| Compound | Symmetry | Functional | Result |
|---|---|---|---|
| VYO₄ | P4/nbm | DFT (r2SCAN) | V_zz(O) -4.00 ×10²¹ V/m²; asymmetry parameter of the electric field gradient at O 0.68; O quadrupolar coupling constant C_Q (absolute value) 2.48 MHz; highest ν_NQR(O) 0.691 MHz |
| La2Ni4BiAs3 | P-4m2 | DFT (r2SCAN) | V_zz(La) 3.69 ×10²¹ V/m²; asymmetry parameter of the electric field gradient at La 0.19; La quadrupolar coupling constant C_Q (absolute value) 18.4 MHz; highest ν_NQR(La) 3.93 MHz; V_zz(Bi) -54.9 ×10²¹ V/m²; asymmetry parameter of the electric field gradient at Bi 0.00 |
| Al₅Pt₃La₂ | Ibam | DFT (r2SCAN) | V_zz(La) 3.07 ×10²¹ V/m²; La quadrupolar coupling constant C_Q (absolute value) 15.3 MHz; highest ν_NQR(La) 3.28 MHz |
| C8H8N2Na2O14U | P-1 | r2SCAN+U | V_zz(Na) 0.56 ×10²¹ V/m²; asymmetry parameter of the electric field gradient at Na 0.59; Na quadrupolar coupling constant C_Q (absolute value) 1.40 MHz; highest ν_NQR(Na) 0.739 MHz; V_zz(U) 106 ×10²¹ V/m²; asymmetry parameter of the electric field gradient at U 0.32 |
| Cu₂CaSb₂ | P4/nmm | DFT (r2SCAN) | V_zz(Ca) 0.96 ×10²¹ V/m²; asymmetry parameter of the electric field gradient at Ca 0.00; Ca quadrupolar coupling constant C_Q (absolute value) 0.951 MHz; highest ν_NQR(Ca) 0.204 MHz |
| SnCoF₆ | R3̄ | r2SCAN+U | V_zz(Co) 8.98 ×10²¹ V/m²; asymmetry parameter of the electric field gradient at Co 0.00; Co quadrupolar coupling constant C_Q (absolute value) 91.2 MHz; highest ν_NQR(Co) 19.6 MHz; V_zz(Sn) -0.72 ×10²¹ V/m²; asymmetry parameter of the electric field gradient at Sn 0.00 |
| Ag₅ZrY₄ | P4/mmm | DFT (r2SCAN) | V_zz(Zr) 3.15 ×10²¹ V/m²; asymmetry parameter of the electric field gradient at Zr 0.00; Zr quadrupolar coupling constant C_Q (absolute value) 13.4 MHz; highest ν_NQR(Zr) 4.02 MHz |
| Tc₂ScO₈Cl | P3̄m1 | DFT (r2SCAN) | V_zz(Sc) 1.86 ×10²¹ V/m²; asymmetry parameter of the electric field gradient at Sc 0.00; Sc quadrupolar coupling constant C_Q (absolute value) 9.92 MHz; highest ν_NQR(Sc) 2.12 MHz; V_zz(Tc) 0.63 ×10²¹ V/m²; asymmetry parameter of the electric field gradient at Tc 0.00 |
| C₁₁H₁₂O₇S | P2₁/m | r2SCAN+rVV10 | V_zz(S) -21.0 ×10²¹ V/m²; asymmetry parameter of the electric field gradient at S 0.46; S quadrupolar coupling constant C_Q (absolute value) 35.2 MHz; highest ν_NQR(S) 18.2 MHz |
| LaScGe3 | P63/mmc | DFT (r2SCAN) | V_zz(La) 3.76 ×10²¹ V/m²; asymmetry parameter of the electric field gradient at La 0.00; La quadrupolar coupling constant C_Q (absolute value) 18.7 MHz; highest ν_NQR(La) 4.01 MHz; V_zz(Sc) 0.36 ×10²¹ V/m²; asymmetry parameter of the electric field gradient at Sc 0.00 |
| Na2BaSr2Sn2 | R-3m | DFT (r2SCAN) | V_zz(Sn) 2.54 ×10²¹ V/m²; asymmetry parameter of the electric field gradient at Sn 0.00 |
| PtPd₂Rh₂Fe₄ | C2/m | DFT (r2SCAN) | V_zz(Rh) -1.17 ×10²¹ V/m²; V_zz(Pd) 1.59 ×10²¹ V/m²; asymmetry parameter of the electric field gradient at Pd 0.02; Pd quadrupolar coupling constant C_Q (absolute value) 25.3 MHz; highest ν_NQR(Pd) 7.60 MHz |